DFT results

1. tetragonal Sr<sub>2</sub>CoAuN (P4/mmm): DFT-r2SCAN cell volume V 104.3 Å³, number of formula units Z 1
2. monoclinic Ga<sub>3</sub>InN<sub>4</sub> (Cm): GFN1-xTB (tight binding) unit cell volume 222.5 Å³, number of atoms in the cell 16
3. tetragonal Li<sub>6</sub>Ba<sub>8</sub>Zn<sub>2</sub>NF<sub>23</sub> (I4/mmm): DFT-r2SCAN unit cell volume (Z = 2) 1053 Å³
4. orthorhombic CaVO3 (Pnma): DFT-r2SCAN unit cell volume 213.0 Å³, number of formula units Z 4, volume per atom 10.65 Å³
5. orthorhombic W<sub>2</sub>V<sub>2</sub>CN<sub>3</sub> (Cmmm): optPBE-vdW cell volume V (16 atoms) 156.9 Å³, volume per atom 9.803 Å³
6. tetragonal PdCuPO (P4/nmm): MS-PBEl unit cell volume 125.8 Å³, number of formula units Z 2, volume per atom 15.72 Å³
7. MnZnSn (P4/nmm): HISS (remark: not the ground state) cell volume (6 atoms) 118.2 Å³, volume per atom 19.71 Å³
8. tetragonal BaZnAlF<sub>7</sub> (I4mm): r2SCAN+rVV10 cell volume V (Z = 2) 238.0 Å³